Simulation summary

GGA-PBEsol run on AuBe5-type Ni5U finished: unit cell volume (Z = 4) = 296.9 Å³
PET-OMat-S+D3(BJ) (machine-learned potential) run on Hg2P3Cl (No. 15) finished: unit cell volume = 523.3 Å³, number of atoms in the cell = 24
r²SCAN run on Sc2Ba2O5 (No. 123) finished: unit cell volume = 141.2 Å³, number of atoms in the cell = 9
r²SCAN run on potassium tellurate(IV) (No. 147) finished: unit cell volume = 241.4 Å³, number of formula units Z = 2
PBE+D3(BJ) run on Mo2TeS3 (Cm) finished: unit cell volume = 455.3 Å³, number of atoms in the cell = 24
GGA-PBEsol run on Ag2BeSiO4 (I-4) finished: unit cell volume = 175.8 Å³, number of atoms in the cell = 16
r²SCAN run on CsThAu4 (R-3m) finished: unit cell volume (hexagonal axes) = 573.3 Å³, number of atoms in the cell = 18
PBEsol+SOC run on Al3Ga3P4Sb2 (No. 156) finished: unit cell volume (Z = 1) = 275.9 Å³
r²SCAN run on AlAg3 (No. 44) finished: unit cell volume (Z = 2) = 133.4 Å³
GGA-PBE run on CuInSn (I4mm) finished: unit cell volume (Z = 2) = 130.2 Å³
r2SCAN+U+rVV10 run on MoLi2Cl4 (No. 124) finished: unit cell volume (14 atoms) = 318.6 Å³
r2SCAN+rVV10 run on RhTeAt (C2/m) finished: unit cell volume (12 atoms) = 348.7 Å³
GGA-PBEsol run on Ca2SrBaSb2 (No. 107) finished: unit cell volume (12 atoms) = 417.1 Å³
SevenNet-l3i5+D3(BJ) (machine-learned potential) run on GdY2N3 (P-3m1) finished: unit cell volume (6 atoms) = 88.40 Å³, volume per atom = 14.73 Å³
r²SCAN run on AlI3O9 (No. 173) finished: unit cell volume (Z = 2) = 369.6 Å³
r²SCAN run on Ti5Ga3 (P63/mcm) finished: unit cell volume (Z = 2) = 263.2 Å³, volume per atom = 16.45 Å³